{"formula": "InGaP2(100) [zincblende (110)] on BiScO3(010)", "xc": "r2SCAN+rVV10", "interfacial work of separation [J m⁻²]": 0.88, "minimum interfacial distance [Å]": 2.11, "interface dipole barrier [eV]": 0.61}